According to hybrid DFT (HSE06), Cu2F3 in Imm2 has a calculated gap of one spin of 3.98 eV.

At the DFT (r2SCAN) level, cubic Ni2ZnIn in Fm-3m shows an interband ε2 (3 eV) of 7.0 and an interband ε2 (5 eV) of 7.0.

At the vdW-DF-cx level, an isolated sheet of tetragonal PbFI in P4/nmm (thickness of 2 layers) shows a cleavage energy of 0.3 J/m².

According to HSE06+D3(BJ), Te2Se in R3m (at 0.5 GPa) has a calculated smallest direct gap of 0.907 eV.

At the DFT (r2SCAN) level, thortveitite-type indium disilicate shows a strongest Raman line of 177 cm-1, a strongest Raman line percent of area of 22, a strongest Raman line efficiency of 15 ×10⁻⁹ per cm per sr, a total Raman efficiency of 70 ×10⁻⁹ per cm per sr and a mean electronic permittivity of 3.23.

At the DFT (r2SCAN) level, tetragonal LiZr3C2ON in P4/mmm shows a density of 5.77 g/cm³, an energy above competing phases of 149 meV/atom, a cohesive energy of 6.75 eV/atom and a states at Fermi level of 0.09 per eV per atom.

According to DFT (r2SCAN), rhombohedral ScTi2AsO6 in R3 has a net magnetic moment of 0.2 μB per atom.

At the DFT (r2SCAN) level, CrIr in Pnma shows a sizes of spin moments (with spin-orbit coupling, Cr) of 2.44 μB.